Simulation summary

tetragonal ordered Ca₄Sb₂.₅As₀.₅ in I4̄ | r2SCAN+rVV10 | shear modulus of elasticity 20.9 GPa | Young modulus 54.1 GPa | Poisson's coefficient ν 0.29 | ρ 4.09 g/cc | bulk modulus (K) 43.6 GPa | universal elastic anisotropy index 0.63
orthorhombic CrFeB in Fmmm | DFT (r2SCAN) | shear modulus of elasticity 162 GPa | Young modulus 392 GPa | Poisson's coefficient ν 0.21 | ρ 7.10 g/cc | bulk modulus (K) 225 GPa | universal elastic anisotropy index 0.22
orthorhombic BaSrInSn in Amm2 | DFT (r2SCAN) | shear modulus of elasticity 19.9 GPa | Young modulus 48.7 GPa | Poisson's coefficient ν 0.23 | ρ 4.96 g/cc | bulk modulus (K) 29.5 GPa | universal elastic anisotropy index 0.21
tetragonal Co₂Rh₄Be₃Al₂ in I4/mmm | DFT (r2SCAN) | shear modulus of elasticity 115 GPa | Young modulus 292 GPa
monoclinic C₁₀H₇N₃O₅Zn in Cc | r2SCAN+rVV10 | shear modulus of elasticity 14.7 GPa | Young modulus 38.3 GPa | Poisson's coefficient ν 0.30 | ρ 2.13 g/cc | bulk modulus (K) 19.6 GPa | universal elastic anisotropy index 3.6
monoclinic CsRbC₂O₄ in P2₁/c | r2SCAN+rVV10 | shear modulus of elasticity 10 GPa | Young modulus 26 GPa
monoclinic CuMnIrO₆ in C2/c | r2SCAN+U | shear modulus of elasticity 69.1 GPa | Young modulus 179 GPa | Poisson's coefficient ν 0.29 | ρ 7.41 g/cc | bulk modulus (K) 136 GPa | universal elastic anisotropy index 1.2
triclinic Co₄Ni₇Pt in P1̄ | DFT (r2SCAN) | shear modulus of elasticity 105 GPa | Young modulus 272 GPa | Poisson's coefficient ν 0.30 | ρ 10.5 g/cc | bulk modulus (K) 222 GPa | universal elastic anisotropy index 0.98
tetragonal Zr₄PdAu in P4/mmm | DFT (r2SCAN) | shear modulus of elasticity 47.3 GPa | Young modulus 126 GPa | Poisson's coefficient ν 0.34 | ρ 8.98 g/cc | bulk modulus (K) 128 GPa | universal elastic anisotropy index 1.2
triclinic C₇H₉AgF₄O₄S₂ in P1̄ | r2SCAN+rVV10 | shear modulus of elasticity 5.9 GPa | Young modulus 15.9 GPa | Poisson's coefficient ν 0.35 | ρ 2.35 g/cc | bulk modulus (K) 16.8 GPa | universal elastic anisotropy index 2.8
hexagonal Cs₂SrPb(CO₃)TeF₂ in P6̄m2 | DFT (r2SCAN) | shear modulus of elasticity 16.6 GPa | Young modulus 43.5 GPa
monoclinic CsK₂Si₂NH₄F₂₀ in P2₁ | DFT (r2SCAN) | shear modulus of elasticity 4 GPa | Young modulus 10 GPa
tetragonal NiAu₆Zn in P4/mmm | DFT (r2SCAN) | shear modulus of elasticity 26.9 GPa | Young modulus 76.2 GPa | Poisson's coefficient ν 0.42 | ρ 16.7 g/cc | bulk modulus (K) 155 GPa | universal elastic anisotropy index 0.64
tetragonal Pt₆In₂BP in I4mm | DFT (r2SCAN) | shear modulus of elasticity 41.8 GPa | Young modulus 113 GPa | Poisson's coefficient ν 0.36 | ρ 14 g/cc | bulk modulus (K) 127 GPa | universal elastic anisotropy index 2.1
monoclinic Y₄NiTe₂Se in P2/m | r2SCAN+rVV10 | shear modulus of elasticity 36.3 GPa | Young modulus 92.1 GPa | Poisson's coefficient ν 0.27 | ρ 5.95 g/cc | bulk modulus (K) 66.6 GPa | universal elastic anisotropy index 0.67
cubic FeScI in F4̄3m, spin polarization neglected | DFT (r2SCAN) | shear modulus of elasticity 65.6 GPa | Young modulus 166 GPa
triclinic C₃₂H₃₆N₂ in P1̄ | r2SCAN+rVV10 | shear modulus of elasticity 4.8 GPa | Young modulus 12.7 GPa | Poisson's coefficient ν 0.32 | ρ 1.27 g/cc | bulk modulus (K) 10.7 GPa | universal elastic anisotropy index 3.2
monoclinic YTe₃ in P2₁/m | r2SCAN+rVV10 | shear modulus of elasticity 12 GPa | Young modulus 31 GPa
orthorhombic Ca₅MoN₅ in Pbcm | DFT (r2SCAN) | shear modulus of elasticity 54.6 GPa | Young modulus 137 GPa | Poisson's coefficient ν 0.25 | ρ 3.47 g/cc | bulk modulus (K) 91.1 GPa | universal elastic anisotropy index 0.15
tetragonal La₃Cu₂ in I4/mmm | DFT (r2SCAN) | shear modulus of elasticity 20 GPa | Young modulus 52 GPa
cubic VRu₃ in Pm3̄m | DFT (r2SCAN) | shear modulus of elasticity 147 GPa | Young modulus 380 GPa
MnPd8Zn2 in C2/m | DFT (r2SCAN) | shear modulus of elasticity 52.4 GPa | Young modulus 142 GPa | Poisson's coefficient ν 0.36 | ρ 10.7 g/cc | bulk modulus (K) 164 GPa | universal elastic anisotropy index 1.5
rhombohedral Cu₃NbTe₃S in R3m | r2SCAN+rVV10 | shear modulus of elasticity 26.5 GPa | Young modulus 65.4 GPa | Poisson's coefficient ν 0.23 | ρ 5.95 g/cc | bulk modulus (K) 40.2 GPa | universal elastic anisotropy index 0.12
CoNi2Pd in P4/mmm | DFT (r2SCAN) | shear modulus of elasticity 86.6 GPa | Young modulus 228 GPa | Poisson's coefficient ν 0.32 | ρ 9.98 g/cc | bulk modulus (K) 209 GPa | universal elastic anisotropy index 0.84
cubic ordered Mg₀.₇₅Cd₀.₂₅Te in P4̄3m | r2SCAN+rVV10 | shear modulus of elasticity 13.2 GPa | Young modulus 35.6 GPa | Poisson's coefficient ν 0.35 | ρ 4.29 g/cc | bulk modulus (K) 39.5 GPa | universal elastic anisotropy index 1.0
CuNiO2 in Cmmm | r2SCAN+U | shear modulus of elasticity 71 GPa | Young modulus 190 GPa
rhombohedral ordered PdGa₀.₂₅Al₀.₇₅ in R3̄m | DFT (r2SCAN) | shear modulus of elasticity 52.0 GPa | Young modulus 142 GPa | Poisson's coefficient ν 0.36 | ρ 8.39 g/cc | bulk modulus (K) 170 GPa | universal elastic anisotropy index 1.9
hexagonal YTa₂B₆ in P6/mmm | DFT (r2SCAN) | shear modulus of elasticity 211 GPa | Young modulus 499 GPa | Poisson's coefficient ν 0.18 | ρ 9.63 g/cc | bulk modulus (K) 259 GPa | universal elastic anisotropy index 0.27
Zr7Co2Pt2 in Imm2 | DFT (r2SCAN) | shear modulus of elasticity 29.5 GPa | Young modulus 82.2 GPa | Poisson's coefficient ν 0.39 | ρ 8.81 g/cc | bulk modulus (K) 129 GPa | universal elastic anisotropy index 0.50
trigonal AlSi₃C₃N in P3m1 | DFT (r2SCAN) | shear modulus of elasticity 177 GPa | Young modulus 419 GPa
monoclinic CuF₂ | DFT (r2SCAN) | shear modulus of elasticity 30.6 GPa | Young modulus 81.8 GPa | Poisson's coefficient ν 0.34 | ρ 4.90 g/cc | bulk modulus (K) 80.3 GPa | universal elastic anisotropy index 2.5; vs experiment: density 4.85 g/cm³
orthorhombic ZnBe₂S₃ in Fdd2 | DFT (r2SCAN) | shear modulus of elasticity 55 GPa | Young modulus 138 GPa